At the revPBE level, rhombohedral CrNaSe$_{2}$ (space group R$\bar{3}$m, #166) shows a total spin moment of 3.0 μB per formula unit.
At the r²SCAN level, orthorhombic FeNbSi (space group Cmcm, #63) shows a total magnetic moment of 0.00 μB/formula unit.
At the HSE level, ZnSb2O6 (space group P42/mnm) shows a net magnetic moment of 0.00 μB per formula unit.
At the r²SCAN level, orthorhombic AlGaN$_{2}$ (space group Pmc2$_{1}$, #26) shows a magnetic moment per formula unit of 0.00 μB.
At the r²SCAN level, tetragonal H$_{2}$PdRb (space group P4/mmm, #123) shows a magnetic moment of 0.00 μB/formula unit.
At the HSE level, hexagonal Co$_{6}$MnMo (space group P$\bar{6}$m2, #187) (remark: another spin order may be lower) shows a net moment of 16.47 μB/formula unit.
According to r²SCAN, cubic RuTeV (space group F$\bar{4}$3m, #216) has a total magnetic moment of 1.00 μB/formula unit.
According to r²SCAN, Y8Rh3Pd21 (space group P4mm) has a magnetic moment of 0.00 μB per formula unit.